First-principles data

formula & symmetry & case & method & remark & result & expt. \\
\hline
Hg2Tl2Se & R-3m & - & r2SCAN+rVV10 & - & energy above hull 39 meV/atom; cohesive energy 1.99 eV/atom; states at Fermi level 0.11 per eV per atom; unenhanced Sommerfeld coefficient 1.25 mJ/(mol K²); density 10.44 g/cm³; formation energy with spin-orbit coupling -0.164 eV/atom & - \\
rhombohedral Sr$_3$Zn$_2$ & R-3c & - & r2SCAN meta-GGA & - & energy above hull 56 meV/atom; cohesive energy 1.77 eV/atom; states at Fermi level 0.56 per eV per atom; unenhanced Sommerfeld coefficient 6.65 mJ/(mol K²); density 3.46 g/cm³ & - \\
tetragonal Ni$_4$Pt & I4/m & - & PBEsol+DMFT & - & electronic heat capacity coefficient γ 65.90 mJ/(mol K²) & - \\
non-crystalline Al$_{29.2}$P$_{4.5}$Si$_{3.7}$O$_{62.5}$ & - & - & r2SCAN+rVV10 & a learned potential made the glass & vibrational entropy at 300 K 1.60 k_B per atom; zero-point energy 95.9 meV/atom & - \\
VMnAs & Pnma & - & r2SCAN meta-GGA & - & energy above hull 66 meV/atom; cohesive energy 4.02 eV/atom; states at Fermi level 0.34 per eV per atom; unenhanced Sommerfeld coefficient 2.40 mJ/(mol K²); density 6.83 g/cm³ & - \\
cinnabar-type HgSe & - & - & a learned potential, harmonic, at constant volume, without any electrons' part, on a structure that the potential relaxed and DFT didn't & - & harmonic heat capacity at 298 K by a learned potential 48.4 J/(mol K) & HgSe (F-43m): heat capacity 49.8 J/(mol K) (300 K) \\
CaAl2Si2-type As$_2$BaCd$_2$ & - & - & r2SCAN+rVV10 & - & vibrational entropy (50 K) 34.0 J/(mol K); vibrational entropy (100 K) 90.0 J/(mol K); vibrational entropy (200 K) 165.5 J/(mol K); vibrational entropy (298 K) 213.5 J/(mol K); vibrational entropy (600 K) 299.5 J/(mol K); vibrational entropy (1000 K) 362.5 J/(mol K) & - \\
rhombohedral B$_6$NbZr$_2$ & R-3m & in the NbW$_2$B$_6$ lattice & PBEsol+DMFT & - & electronic heat capacity coefficient γ 3.933 mJ/(mol K²) & - \\
cubic AgCr$_2$Se$_4$ & Fd-3m & - & r2SCAN meta-GGA & - & energy above hull 0.0 meV/atom; cohesive energy 3.50 eV/atom; states at Fermi level 0.39 per eV per atom; unenhanced Sommerfeld coefficient 6.44 mJ/(mol K²); density 5.77 g/cm³ & - \\
Ti3FeTe6 & R-3 & - & PBEsol+DMFT & - & electronic heat capacity coefficient γ 38.50 mJ/(mol K²) & - \\
O3-CoO$_2$ & - & - & PBEsol+DMFT & - & electronic heat capacity coefficient γ 20.880 mJ/(mol K²) & - \\
Pd3Te2 & Ibam & (010) surface, 10.9 Å film & PBEsol+DMFT & - & electronic heat capacity coefficient γ 8.110 mJ/(mol K²) & - \\